DFT results

## orthorhombic iron diantimonide (Pnnm, orthorhombic)
r2SCAN meta-GGA results
volume of the conventional unit cell: 126.9 Å³
number of atoms in the cell: 6

## hexagonal potassium antimonide
DFT-LDA results
unit cell volume: 313.6 Å³
number of atoms in the cell: 8
volume per atom: 39.20 Å³

## MgPbS2 (Pmc21)
SevenNet-l3i5 (machine-learned potential) results
cell volume V: 225.2 Å³
number of atoms in the cell: 8

## TaNb2Mo8 (C2/m)
DFT (PBEsol) results
unit cell volume: 348.9 Å³
number of atoms in the cell: 22
volume per atom: 15.86 Å³

## monoclinic MoWNb2C4 (Cm, monoclinic)
rev-vdW-DF2 results
volume of the conventional unit cell: 176.2 Å³
number of formula units Z: 2
volume per atom: 11.01 Å³

## chalcopyrite cadmium tin arsenide
PET-OMat-S (machine-learned potential) results
cell volume V: 473.7 Å³
number of formula units Z: 4

## CsCl-type cobalt monosilicide
DFT-LDA results
unit cell volume (Z = 1): 20.37 Å³

## triclinic SiTeS4 (P1, triclinic)
r2SCAN+rVV10 results
conventional cell volume: 2010 Å³
number of formula units Z: 12

## cubic TaHf3As (Pm-3m, cubic)
r2SCAN meta-GGA results
cell volume V: 115.2 Å³
number of atoms in the cell: 5

## triclinic MoInAs22Te12Se24 (P1, triclinic)
r2SCAN+rVV10 results
volume of the conventional unit cell: 1564 Å³
number of atoms in the cell: 60
volume per atom: 26.06 Å³

## orthorhombic AlZnHf2 (Pmmm, orthorhombic)
r2SCAN+D3(BJ)-ATM+SOC results
unit cell volume (4 atoms): 71.76 Å³

## monoclinic AlMgCuSe3 (Cm, monoclinic)
AM05 results
cell volume: 282.6 Å³
number of formula units Z: 2

## CaPdN (P4/nmm)
r2SCAN+rVV10 results
unit cell volume: 92.52 Å³
number of atoms in the cell: 6

## hexagonal ZrCo6SiGe5 (P6mm, hexagonal)
SCAN results
unit cell volume: 163.8 Å³
number of formula units Z: 1

## monoclinic Pb3BaS4O12 (Pm, monoclinic)
SevenNet-l3i5 (machine-learned potential) results
unit cell volume (Z = 1): 320.8 Å³

## rhombohedral SnAl2MgO6 (R3, rhombohedral)
MACE-MPA-0 (machine-learned potential) results
unit cell volume (hexagonal axes): 302.3 Å³
number of atoms in the cell: 30

## rhombohedral CoNaCs2F6 (R-3m, rhombohedral)
r2SCAN+rVV10 results
conventional cell volume (hexagonal axes, 60 atoms): 989.3 Å³

## monoclinic MoW (P2_1/m, monoclinic)
DFT (PBEsol) results
unit cell volume: 62.16 Å³
number of atoms in the cell: 4

## monoclinic Nb2CuSe6 (C2/m, monoclinic)
r2SCAN+D3(BJ) results
unit cell volume (Z = 2): 394.6 Å³
volume per atom: 21.92 Å³

## HgPb3F8 (Pm-3m)
DFT (PBEsol) results
volume of the unit cell: 195.1 Å³
number of atoms in the cell: 12
volume per atom: 16.26 Å³

## triclinic LiC2HO2 (P-1, triclinic)
DFT (PBEsol) results
volume of the unit cell: 116.9 Å³
number of formula units Z: 2

## tetragonal bismuth ferrite (P4mm, tetragonal)
DFT (PBE) results
remark: not the ground state
unit cell volume: 69.86 Å³
number of atoms in the cell: 5
volume per atom: 13.97 Å³

## rhombohedral Y2CS (R-3m, rhombohedral)
r2SCAN meta-GGA results
volume of the conventional unit cell (hexagonal axes, Z = 3): 228.6 Å³

## trigonal Sn2NiCo (P-3m1, trigonal)
DFT-LDA results
unit cell volume: 64.19 Å³
number of formula units Z: 1